Simulation summary

compound & symmetry & theory & remark & ionic contribution to the Pockels coefficient r33 [pm/V] & ionic contribution to the Pockels coefficient r51 [pm/V] & ionic contribution to the Pockels coefficient r13 [pm/V] & ionic contribution to the Pockels coefficient r22 [pm/V] \\
\hline
Bi₂Se₂S & No. 160 & r2SCAN and r2SCAN+rVV10 & signs depend on the cell's orientation & -2.45 & -0.52 & 0.23 & 1.26 \\